Calculated properties

- AlNa2BC2 (space group P-6m2): GGA-PBEsol (remark: doubtful) unit cell volume (6 atoms) 74.85 Å³